DFT results

According to r2SCAN meta-GGA, Gd2Pd2Cd (P4/mbm) has a volume of the conventional unit cell (Z = 2) of 223.9 Å³ and a volume per atom of 22.39 Å³.

At the r²SCAN+rVV10 level, LaSCl (R-3m) shows a volume of the conventional unit cell (hexagonal axes, Z = 6) of 516.2 Å³.

At the optB88-vdW level, SrHOBr (P63mc) shows a volume of the unit cell (8 atoms) of 161.3 Å³.

According to r²SCAN+D3, BiTeCl (P63mc) has a volume of the unit cell of 198.8 Å³, a number of atoms in the cell of 6 and a volume per atom of 33.14 Å³.

At the GGA-PBEsol level, triclinic NiV2O6 shows a conventional cell volume (Z = 3) of 283.1 Å³.

According to HSE06 hybrid DFT, BaAg2SiSe4 (I-42m) has a conventional cell volume (Z = 2) of 424.0 Å³.

At the EAM (force field) level, Fe3PtNi2 (Cmmm) shows a unit cell volume (Z = 2) of 138.5 Å³.

At the HSE06 hybrid DFT level, Sr2SnS3 (C2/c) shows a volume of the unit cell of 648.2 Å³ and a number of atoms in the cell of 24.

According to r²SCAN+D3(BJ), Ni2TeSe3 (C2/m) has a unit-cell volume of 453.1 Å³ and a number of atoms in the cell of 24.

At the r2SCAN meta-GGA level, Pd5AuAgIn5 (Cm) shows a volume of the unit cell of 493.5 Å³ and a number of formula units Z of 2.

At the CHGNet 0.3.0 (machine-learned potential) level, HfSnO4 (P4/mmm) shows a unit-cell volume (6 atoms) of 66.71 Å³.

According to r2SCAN meta-GGA, HfZr2Se6 (P-3m1) has a unit cell volume (9 atoms) of 240.9 Å³.

According to r2SCAN meta-GGA, Fe4AlGe3 (Im-3m) has a volume of the unit cell (16 atoms) of 182.6 Å³.

At the r2SCAN meta-GGA level, MgNbC2 (P4/mmm) shows a volume of the conventional unit cell (Z = 1) of 45.17 Å³ and a volume per atom of 11.29 Å³.

At the r2SCAN meta-GGA level, BaLaTi2O5N (Pmc21) shows a volume of the conventional unit cell (20 atoms) of 250.8 Å³.

At the DFT-LDA level, MoSi2-type TaNi2 shows a volume of the conventional unit cell of 74.85 Å³ and a number of atoms in the cell of 6.